Computed values

| formula | symmetry | method | result |
|---|---|---|---|
| Sc3CoGa3Si2 | P-62m | r²SCAN | intraband plasma frequency 2.95 eV; rms electron group velocity at E_F 4.59 ×10⁵ m/s; product of resistivity and mean free path 27.0 ×10⁻¹⁶ Ω m²; lowest Drude plasma frequency 2.86 eV; ħω_p (max) 3.11 eV; resistivity × MFP along the best axis 21.5 ×10⁻¹⁶ Ω m² |
| La4AuO7 | C2/m | r²SCAN | closest Au–O contact distance 2.07 Å; closest La–O contact distance 2.30 Å |
| TaSnSb | Fddd | r²SCAN | reflectance at 450 nm 51 %; reflectance at 550 nm 53 %; reflectance at 633 nm 53 %; reflectance at 650 nm 53 % |
| C2H12N2O7P2 | P-1 | r2SCAN+rVV10 | C 2p PDOS per atom integrated over occupied states 2.9; occupied C 2p band centre relative to the VBM -4.37 eV; H 1s PDOS per atom integrated over occupied states 0.5; occupied H 1s band centre relative to the VBM -5.71 eV; P 3p PDOS per atom integrated over occupied states 1.1; occupied P 3p band centre relative to the VBM -5.00 eV |